Computed values

Ta2VRu (P4/mmm), 99Ru Mössbauer spectrum / r2SCAN meta-GGA / Ru isomer shift relative to Ru metal: 0.13 mm/s / Ru Mössbauer quadrupole coupling constant e²qQ: 0.61 mm/s / Ru-site V$_{zz}$: 7.93 ×10²¹ V/m² / EFG asymmetry parameter η at the Ru site: 0.00
tetragonal PtIrRuNi (P4mm), Ru-99 Moessbauer spectrometry / r2SCAN meta-GGA / Ru isomer shift relative to Ru metal: -0.15 mm/s / Ru Mössbauer quadrupole coupling constant e²qQ: -0.08 mm/s / Ru-site V$_{zz}$: -1.03 ×10²¹ V/m² / EFG asymmetry parameter η at the Ru site: 0.00
Ru2Sn13 (P-1), 99Ru Mössbauer spectrum / r2SCAN meta-GGA / Ru isomer shift relative to Ru metal: -0.61 mm/s / Ru Mössbauer quadrupole coupling constant e²qQ: 0.19 mm/s / Ru-site V$_{zz}$: 2.43 ×10²¹ V/m² / EFG asymmetry parameter η at the Ru site: 0.48
Heusler CrRu$_2$Ge, Ru-99 Moessbauer spectrometry / r2SCAN meta-GGA / Ru isomer shift relative to Ru metal: -0.43 mm/s / Ru Mössbauer quadrupole coupling constant e²qQ: -0.01 mm/s / Ru-site V$_{zz}$: -0.183 ×10²¹ V/m² / EFG asymmetry parameter η at the Ru site: 0.25
orthorhombic ZnRhRuHf (Pmmm), Ru-99 Moessbauer spectrometry / r2SCAN meta-GGA / Ru isomer shift relative to Ru metal: -0.36 mm/s / Ru Mössbauer quadrupole coupling constant e²qQ: -0.57 mm/s / Ru-site V$_{zz}$: -7.39 ×10²¹ V/m² / EFG asymmetry parameter η at the Ru site: 0.12